Computed values

NbSBr₃ in P6₃/m, #176 by r2SCAN+D4 -> conventional cell volume 364.1 Å³, number of atoms in the cell 10
V₂CH in P3̄m1, #164 by DFT-r2SCAN -> conventional cell volume (Z = 1) 33.24 Å³